Calculated properties

Nb7Ni6 [R-3m], (0001) surface by BEEF-vdW, on RPBE's structures → ΔE_ads of H* (DFT, BEEF-vdW) -0.74 eV, BEEF-vdW adsorption energy of OH -1.79 eV, BEEF-vdW adsorption energy of H relative to that of OH 1.05 eV
half-Heusler MgCuBi [F-43m], (110) surface by BEEF-vdW, on RPBE's structures → ΔE_ads of H* (DFT, BEEF-vdW) -0.01 eV, BEEF-vdW adsorption energy of CH3 0.71 eV, BEEF-vdW adsorption energy of H relative to that of CH3 -0.72 eV